First-principles data

## MnFeAl₄ in P4/mmm, No. 123
DFT-HSE06 results
remark: other calculations of this phase find no net moment
magnetic moment per formula unit: 1.00 μB

## SrSc₂W₄Sb in Cmcm, No. 63
DFT-r2SCAN results
magnetic moment per formula unit: 0.00 μB

## LiSbSe2 in Fdd2
DFT-HSE06 results
magnetic moment per formula unit: 0.00 μB

## ThIn in Pbcm
DFT-r2SCAN results
magnetic moment per formula unit: 0.00 μB